Calculated properties

Q: What does r2SCAN give for Sc5Pt4In [P4/mmm]?
A: The shear modulus is 39.1 GPa, the Young's modulus is 106 GPa, the Poisson ratio is 0.35, the density is 9.93 g/cm³, the hydrostatic bulk modulus is 117 GPa and the universal anisotropy index is 1.1.

Task: estimate the r2SCAN result for Co2Ni7 [P-31m].
Answer: shear modulus 108 GPa, Young's modulus 279 GPa, Poisson ratio 0.29, density 9.25 g/cm³, hydrostatic bulk modulus 223 GPa and universal anisotropy index 1.1

Q: What does r2SCAN give for TaGe [P4/nmm]?
A: The shear modulus is 86 GPa and the Young's modulus is 222 GPa.

Task: estimate the r²SCAN+U result for Mn2Nb2O7 [C2/m].
Answer: shear modulus 30.9 GPa, Young's modulus 84.4 GPa, Poisson ratio 0.36, density 4.32 g/cm³, hydrostatic bulk modulus 92.6 GPa and universal anisotropy index 0.96

Task: estimate the r2SCAN result for Zr5Si2Sb2 [Cmce].
Answer: shear modulus 31.5 GPa, Young's modulus 86.8 GPa, Poisson ratio 0.38, density 6.67 g/cm³, hydrostatic bulk modulus 119 GPa and universal anisotropy index 22

Task: estimate the r2SCAN result for WFePd4 [P4/mmm].
Answer: shear modulus 79.8 GPa, Young's modulus 211 GPa, Poisson ratio 0.32, density 12.6 g/cm³, hydrostatic bulk modulus 201 GPa and universal anisotropy index 0.81

Q: What does r2SCAN give for defect chalcopyrite HgAl2Se4?
A: The shear modulus is 21 GPa and the Young's modulus is 53 GPa.

Q: What does r2SCAN give for Y3Ni2Ge4 [C2/m]?
A: The shear modulus is 59.0 GPa, the Young's modulus is 149 GPa, the Poisson ratio is 0.26, the density is 6.64 g/cm³, the hydrostatic bulk modulus is 102 GPa and the universal anisotropy index is 0.61.

Task: estimate the r2SCAN result for Hf3CoIrCuAl3 [P-6].
Answer: shear modulus 86.3 GPa, Young's modulus 219 GPa, Poisson ratio 0.27, density 10.7 g/cm³, hydrostatic bulk modulus 158 GPa and universal anisotropy index 0.94

Task: estimate the r2SCAN result for Ca2MnPd4Ge3 [P-4m2].
Answer: shear modulus 25.7 GPa, Young's modulus 70.8 GPa, Poisson ratio 0.38, density 6.90 g/cm³, hydrostatic bulk modulus 95.6 GPa and universal anisotropy index 0.84

Q: What does r²SCAN+rVV10 give for ThSbTe [P4/nmm]?
A: The shear modulus is 35.9 GPa, the Young's modulus is 93.1 GPa, the Poisson ratio is 0.30, the density is 8.94 g/cm³, the hydrostatic bulk modulus is 76.0 GPa and the universal anisotropy index is 0.45.

Q: What does r²SCAN+U+rVV10 give for BaSr2Y2Cu2PtO10 [Cm]?
A: The shear modulus is 54 GPa and the Young's modulus is 141 GPa.

Q: What does r2SCAN give for EuNi4B [P6/mmm]?
A: The shear modulus is 70.3 GPa, the Young's modulus is 182 GPa, the Poisson ratio is 0.30, the density is 8.79 g/cm³, the hydrostatic bulk modulus is 150 GPa and the universal anisotropy index is 0.04.

Task: estimate the r2SCAN result for Ba2Zn3Ga4Al [P-4m2].
Answer: shear modulus 36.6 GPa, Young's modulus 89.5 GPa, Poisson ratio 0.22, density 5.86 g/cm³, hydrostatic bulk modulus 54.1 GPa and universal anisotropy index 0.57

Task: estimate the r2SCAN result for ZnCrSnS4 [Imma].
Answer: shear modulus 32.3 GPa, Young's modulus 84.8 GPa, Poisson ratio 0.31, density 4.33 g/cm³, hydrostatic bulk modulus 75.6 GPa and universal anisotropy index 0.47

Q: What does r2SCAN give for Zr6CI12 [R-3]?
A: The shear modulus is 10 GPa and the Young's modulus is 23 GPa.

Task: estimate the r2SCAN result for Ba3W2O9 [R-3m].
Answer: shear modulus 60.8 GPa, Young's modulus 154 GPa, Poisson ratio 0.27, density 7.71 g/cm³, hydrostatic bulk modulus 108 GPa and universal anisotropy index 0.41

Task: estimate the r2SCAN result for Sr3Au2Ge2 [C2/m].
Answer: shear modulus 22.9 GPa, Young's modulus 59.0 GPa, Poisson ratio 0.29, density 6.82 g/cm³, hydrostatic bulk modulus 45.4 GPa and universal anisotropy index 0.25

Task: estimate the r2SCAN result for dicopper sulfide (Cu2S) [Pnma].
Answer: shear modulus 21.1 GPa, Young's modulus 57.2 GPa, Poisson ratio 0.36, density 5.82 g/cm³, hydrostatic bulk modulus 58.1 GPa and universal anisotropy index 2.9
When Cu2S (chalcocite, P21/c) is measured, the density is 5.8 g/cm³ (specific gravity).

Q: What does r2SCAN give for Sr2Sn [Pnma]?
A: The shear modulus is 16 GPa and the Young's modulus is 40 GPa.

Task: estimate the PBEsol result for Ag2Zn2Fe(PO4)3 [Cc].
Answer: shear modulus 38 GPa and Young's modulus 105 GPa

Q: What does r²SCAN+rVV10 give for CoTaS4 [Pmn2_1]?
A: The shear modulus is 25.5 GPa, the Young's modulus is 64.3 GPa, the Poisson ratio is 0.26, the density is 5.54 g/cm³, the hydrostatic bulk modulus is 32.9 GPa and the universal anisotropy index is 7.9.

Q: What does r2SCAN give for BC8N [Cc]?
A: The shear modulus is 107 GPa and the Young's modulus is 256 GPa.

Task: estimate the r2SCAN result for Pd7Ge [Fm-3m].
Answer: shear modulus 40 GPa and Young's modulus 112 GPa

Task: estimate the r2SCAN result for Ca2Au3Zn2 [C2/m].
Answer: shear modulus 20.5 GPa, Young's modulus 56.1 GPa, Poisson ratio 0.37, density 9.26 g/cm³, hydrostatic bulk modulus 70.1 GPa and universal anisotropy index 0.95

Q: What does r2SCAN give for BaHf4N6 [Cmcm]?
A: The shear modulus is 110 GPa and the Young's modulus is 278 GPa.

Task: estimate the r²SCAN+rVV10 result for La6AsTe5 [C2/m].
Answer: shear modulus 29.4 GPa, Young's modulus 76.0 GPa, Poisson ratio 0.29, density 6.48 g/cm³, hydrostatic bulk modulus 60.8 GPa and universal anisotropy index 3.2

Q: What does r2SCAN give for NaEuAsS4 [Ama2]?
A: The shear modulus is 17.4 GPa, the Young's modulus is 44.2 GPa, the Poisson ratio is 0.27, the density is 3.72 g/cm³, the hydrostatic bulk modulus is 32.2 GPa and the universal anisotropy index is 0.12.

Q: What does r2SCAN give for Ni21B20 [C2/m]?
A: The shear modulus is 92 GPa and the Young's modulus is 242 GPa.

Task: estimate the r²SCAN+rVV10 result for C10H12I4N2Pb [P2_1/c].
Answer: shear modulus 5.5 GPa, Young's modulus 14.7 GPa, Poisson ratio 0.34, density 3.37 g/cm³, hydrostatic bulk modulus 15.3 GPa and universal anisotropy index 0.57

Q: What does r2SCAN give for Sc4Ni3Au [R-3m]?
A: The shear modulus is 41.1 GPa, the Young's modulus is 110 GPa, the Poisson ratio is 0.34, the density is 6.91 g/cm³, the hydrostatic bulk modulus is 114 GPa and the universal anisotropy index is 0.02.

Task: estimate the r2SCAN result for Y3Mg3Pt2Au [P-62m].
Answer: shear modulus 22.5 GPa, Young's modulus 62.0 GPa, Poisson ratio 0.38, density 7.91 g/cm³, hydrostatic bulk modulus 86.5 GPa and universal anisotropy index 0.54